[r2SCAN with spin-orbit coupling] AuInSe2 [I-42m], temperature: 300, doping: 20: transport effective mass of electrons for n = 10²⁰ cm⁻³ at 300 K = 0.56 m₀, doping-optimized n-type power factor at 300 K for a 10 fs scattering time = 2.5 μW/(cm K²), peak thermoelectric power factor (PF) for electrons along the most favorable axis at 300 K with a constant relaxation time of 10 fs = 2.6 μW/(cm K²), hole conductivity effective mass m*_c (p = 10²⁰ cm⁻³, T = 300 K) = 1.41 m₀, maximum p-type power factor at 300 K (τ = 10 fs) = 10.2 μW/(cm K²), best-axis power factor S²σ at optimal hole doping at 300 K for a relaxation time of 10 fs = 22.6 μW/(cm K²)